Crystal	Symmetry	Theory	Unit cell volume (hexagonal axes) [Å³]	Number of formula units Z
ThUGaAl3	R3m	PBE	368.3	3